First-principles data

Task: estimate the r2SCAN+rVV10 result for Ag3GeTe4 [I-42m].
Answer: unit cell volume (Z = 2) 488.5 Å³ and volume per atom 30.53 Å³